Al5As4InP2 [P3m1]
functional: GFN1-xTB (tight binding)
unit cell volume: 268.0 Å³
number of formula units Z: 1

Ga3Pt5 [Pbam]
functional: HSE
unit cell volume (Z = 2): 237.3 Å³

GeO5Sr3 [P-43m]
functional: BLYP
conventional cell volume (Z = 1): 157.7 Å³

AuBe5-type Cu5Zr
functional: PET-OMat-S (machine-learned potential)
unit cell volume (24 atoms): 324.5 Å³
volume per atom: 13.52 Å³